{"compound": "BiGaS3", "space_group": "P21/m", "method": "MACE-MPA-0 (machine-learned potential)", "lowest zone-centre optic mode frequency (negative when imaginary) [1/cm]": 37.35}
{"compound": "Al6P2AsSb3", "space_group": "P3m1", "system": "on the lattice of Ga6P2AsSb3", "method": "PBEsol", "lowest zone-centre optic mode frequency (negative when imaginary) [1/cm]": 34.75}
{"compound": "Ruddlesden-Popper Ba₂ZrO₄", "space_group": "I4/mmm", "system": "at 12 GPa", "method": "r²SCAN", "lowest zone-centre optic mode frequency (negative when imaginary) [1/cm]": 103.8, "relative permittivity εr (electronic contribution, averaged over directions)": 4.239, "directionally averaged long-wavelength refractive index": 2.059, "Δn (ne − no)": 0.046}
{"compound": "BaRhZn2", "space_group": "R3m", "method": "PBEsol", "lowest zone-centre optic mode frequency (negative when imaginary) [1/cm]": 41.66, "phonon resistivity ρph perpendicular to c at T = 300 K [micro-ohm cm]": 31.60, "phonon contribution to the c-axis resistivity at 300 K [micro-ohm cm]": 100.7, "electron-phonon interaction constant lambda": 0.454, "electron mean free path (EMFP) at 300 K [nm]": 5.714}
{"compound": "K₂HgTe", "space_group": "Fm3̄m", "method": "PET-OMat-S+D3(BJ) (machine-learned potential)", "lowest zone-centre optic mode frequency (negative when imaginary) [1/cm]": 44.64}
{"compound": "NiCu2", "space_group": "I4/mmm", "method": "BEEF-vdW", "lowest zone-centre optic mode frequency (negative when imaginary) [1/cm]": 150.3}
{"compound": "ZrSc₂Pt₃Pd₃In₃", "space_group": "Imm2", "system": "+1% biaxial strain in the (100) plane", "method": "PET-MAD-S 1.6 (machine-learned potential)", "lowest zone-centre optic mode frequency (negative when imaginary) [1/cm]": -30.13}
{"compound": "KLiTl2O2", "space_group": "Cm", "method": "MACE-MPA-0 (machine-learned potential)", "lowest zone-centre optic mode frequency (negative when imaginary) [1/cm]": 49.12}
{"compound": "TiNbWAl", "space_group": "P4mm", "system": "at 5 GPa", "method": "r²SCAN", "lowest zone-centre optic mode frequency (negative when imaginary) [1/cm]": 160.0}
{"compound": "ZnIn₃AsTe₄", "space_group": "P1", "method": "r²SCAN+D4", "lowest zone-centre optic mode frequency (negative when imaginary) [1/cm]": 55.20}
{"compound": "ordered RbCl₀.₂₅Br₀.₇₅", "space_group": "Pm3̄m", "method": "PBEsol+D3(BJ)", "lowest zone-centre optic mode frequency (negative when imaginary) [1/cm]": 30.02}
{"compound": "Ag3ZrF7", "space_group": "Cm", "system": "on the lattice of Ag3TiF7", "method": "PBEsol", "lowest zone-centre optic mode frequency (negative when imaginary) [1/cm]": 28.08, "relative permittivity εr (electronic contribution, averaged over directions)": 3.484, "directionally averaged long-wavelength refractive index": 1.867}
{"compound": "Sc₂SiTe", "space_group": "R3m", "method": "HSE06", "lowest zone-centre optic mode frequency (negative when imaginary) [1/cm]": 126.3}
{"compound": "LaZn₂P₂", "space_group": "I4/mmm", "method": "PET-OMat-S (machine-learned potential)", "lowest zone-centre optic mode frequency (negative when imaginary) [1/cm]": 87.29}
{"compound": "Sc2Co3Ga", "space_group": "R-3m", "system": "+1% uniaxial strain along [1-100], other dimensions held", "method": "r²SCAN", "lowest zone-centre optic mode frequency (negative when imaginary) [1/cm]": 82.26}
{"compound": "CsSrBiBr₆", "space_group": "P312", "method": "CAM-B3LYP", "lowest zone-centre optic mode frequency (negative when imaginary) [1/cm]": 21.86}
{"compound": "TiWCo4Ag2", "space_group": "P-4m2", "method": "MACE-MPA-0 (machine-learned potential)", "lowest zone-centre optic mode frequency (negative when imaginary) [1/cm]": 87.20}
{"compound": "ScHfZr3", "space_group": "Cm", "method": "PET-OMat-S (machine-learned potential)", "lowest zone-centre optic mode frequency (negative when imaginary) [1/cm]": 84.66}
{"compound": "ZrTa₂Rh₉", "space_group": "P3̄m1", "system": "-2% uniaxial strain along [11-20]", "method": "PET-OMat-S (machine-learned potential)", "lowest zone-centre optic mode frequency (negative when imaginary) [1/cm]": 94.99}
{"compound": "GaAlBiSb", "space_group": "Cc", "method": "SOGGA", "lowest zone-centre optic mode frequency (negative when imaginary) [1/cm]": 37.53}
{"compound": "Ba2PbSnSe3S", "space_group": "Pm", "system": "-1% uniaxial strain along [001]", "method": "PBEsol", "lowest zone-centre optic mode frequency (negative when imaginary) [1/cm]": 30.86}
{"compound": "ZnMoN₂", "space_group": "P6₃/mmc", "method": "HSE06", "lowest zone-centre optic mode frequency (negative when imaginary) [1/cm]": 75.58}
{"compound": "RuB", "space_group": "P-6m2", "system": "+3.6% biaxial strain in the (11-20) plane, other dimensions held", "method": "PET-OMAD-S (machine-learned potential)", "lowest zone-centre optic mode frequency (negative when imaginary) [1/cm]": 483.8}
{"compound": "HfTaNb₂O₈", "space_group": "C2/m", "method": "PET-OMat-S (machine-learned potential)", "lowest zone-centre optic mode frequency (negative when imaginary) [1/cm]": -213.0}
{"compound": "MgBiO₃", "space_group": "R3̄", "method": "PBEsol", "lowest zone-centre optic mode frequency (negative when imaginary) [1/cm]": 97.19}
{"compound": "CsNdO₂", "space_group": "R3̄m", "system": "at 2 GPa", "method": "r²SCAN", "lowest zone-centre optic mode frequency (negative when imaginary) [1/cm]": 49.75}
{"compound": "CaCdZn₂S₄", "space_group": "Amm2", "system": "+1.5% uniaxial strain along [100]", "method": "PBEsol", "lowest zone-centre optic mode frequency (negative when imaginary) [1/cm]": 47.48, "relative permittivity εr (electronic contribution, averaged over directions)": 5.671, "directionally averaged long-wavelength refractive index": 2.381}
{"compound": "ordered HfGa₀.₅Al₁.₅", "space_group": "R3̄m", "method": "HSE03", "lowest zone-centre optic mode frequency (negative when imaginary) [1/cm]": 108.0}
{"compound": "Ni₆Zn₂N", "space_group": "Fm3̄m", "method": "PBEsol", "lowest zone-centre optic mode frequency (negative when imaginary) [1/cm]": 123.0, "electron-phonon interaction constant lambda": 0.277, "electron mean free path (EMFP) at 300 K [nm]": 6.247}
{"compound": "Nb₂Os₃Sn₂", "space_group": "R3m", "method": "PBEsol", "lowest zone-centre optic mode frequency (negative when imaginary) [1/cm]": 98.73}
{"compound": "HfRhCuSn", "space_group": "F4̄3m", "method": "LDA", "lowest zone-centre optic mode frequency (negative when imaginary) [1/cm]": 107.0}
{"compound": "chalcopyrite CdSiAs₂", "system": "+1% biaxial strain in the (100) plane", "method": "HISS", "lowest zone-centre optic mode frequency (negative when imaginary) [1/cm]": 59.40}